According to DFT-r2SCAN, Nb4Fe2N (No. 227) has a mean Bader basin volume (Nb) of 15.2 Å³, a mean Bader basin volume (Fe) of 14.5 Å³ and a mean Bader basin volume (N) of 10.2 Å³. According to r²SCAN+U, LiIn2NpBr6 (No. 14) has an electrons per atom (filled shells, Br 4p) of 5.4 and a band centre from the valence band top (filled shells, Br 4p) of -2.48 eV. At the r²SCAN and r²SCAN+rVV10 level, Ba3Sn2O7 (No. 65) shows an electronic permittivity of 4.14, an ionic permittivity of 16.3, a refractive index of 2.03, a birefringence of 0.050, a reflectance below the gap of 0.116 and an electronic polarisability of 22.5 Å³ per formula unit. According to DFT-r2SCAN, Sr3Ga2SnSi (Imm2) (+0.75% shear strain between [001] and [100]) has a lowest optical phonon at the zone centre (negative if imaginary) of 58.73 cm⁻¹. At the strained cells' stresses (r²SCAN) level, CuHg2AlS4 (No. 82) (temperature: 600, bands: hse06, carriers: holes, doping: 19) shows a longitudinal modulus, as AMSET was given it of 103 GPa. According to DFT-r2SCAN, MnCoSi2 (No. 123) has a wavelength (dip in reflectance) of 480 nm and a reflectance (dip in reflectance) of 38 %. According to DFT-r2SCAN, NbNiAuZn (No. 99) has a plasma frequency of 6.14 eV, a rms Fermi velocity of 5.66 ×10⁵ m/s, a resistivity times mean free path of 7.96 ×10⁻¹⁶ Ω m², a lowest plasma frequency of 4.49 eV, a highest plasma frequency of 6.82 eV and a resistivity times mean free path along best axis of 6.65 ×10⁻¹⁶ Ω m². At the r²SCAN+rVV10 level, AgI2Br4 (No. 1) shows a calculated band gap with spin-orbit coupling of 0.00 eV. According to DFT-r2SCAN, K3Sm(BO3)2 (No. 62) (remark: 4f levels left out) has an energy above hull of 0.0 meV/atom and a density of 3.58 g/cm³. According to r²SCAN shifted to the HSE06 gap, LiMgBeH5 (C2/c) has an onset of direct absorption at 1 per μm of 5.90 eV, a calculated onset above band gap of 0.98 eV, an onset of direct absorption at 10 per μm of 6.55 eV, a direct absorption at 589 nm of 0.00 per μm and an efficiency of an ideal solar cell 0.5 μm thick by direct absorption of 0.0 %. According to r²SCAN with HSE06 band edges, a Zn vacancy in wurtz-kesterite Cu2ZnSiS4 (remark: further charges may be stable) has a unpaired electrons (charge -1) of 1 and a unpaired electrons (charge -2) of 0.00. At the r²SCAN+rVV10 level, Ba4Se2IBr (No. 10) shows a volume of 37.1 Å³ per atom.